Task: estimate the r²SCAN result for a monoclinic W₆OsTiBa₁₆O₄₀(1 0 -1) slab [Cm] (remark: may be polar).
Answer: surface energy 0.6 J/m²

Q: What does HSE give for orthorhombic AlGa₃PAs₃ [Pmm2]?
A: The computed widest gap near the Fermi level is 1.887 eV and the computed gap between filled and empty levels is 1.887 eV.